- PTeCl₉ (space group No. 46): r2SCAN+rVV10 C44 8.7 GPa, C55 4.8 GPa, C66 6.5 GPa
- RbLiSeO₄ (space group No. 216): DSH calculated direct band gap 9.157 eV
- Th₂RuSe (space group No. 166): r2SCAN+rVV10 imaginary part of the dielectric constant due to interband transitions at 0.5 eV 46, imaginary part of the dielectric constant due to interband transitions at 0.75 eV 27, imaginary part of the dielectric constant due to interband transitions at 1 eV 16, imaginary part of the dielectric constant due to interband transitions at 1.25 eV 18, imaginary part of the dielectric constant due to interband transitions at 1.5 eV 12, imaginary part of the dielectric constant due to interband transitions at 2 eV 18
- AgMn₄S₈ (space group No. 216): r²SCAN shear modulus 23.9 GPa, tensile modulus 63.6 GPa, Poisson coefficient 0.33, ρ_calc 3.91 g/cm3, bulk modulus −V(∂P/∂V) 62.0 GPa, universal anisotropic index 0.52
- orthorhombic Y₃TaO₇(110) covered by face-centered cubic gold(111): r2SCAN+rVV10 shortest film–substrate distance 2.33 Å, dipole-induced potential shift at the interface 1.19 eV
- TaPd (space group P4/nmm): LDA electronic density of states near the Fermi level (within about 0.2 eV) 0.564 states/eV per atom, average band velocity magnitude at EF 4.471 10⁵ m/s
- C₁₀H₈I₃N₂Sb (space group No. 2): r2SCAN+rVV10 bulk modulus 16 GPa
- HfSn₃S₆Se₂ (space group No. 166): r²SCAN (remark: doubtful: two programs disagree under PBEsol) in-plane (⊥ c) lattice thermal conductivity at 300 K 2.966 W/(m·K)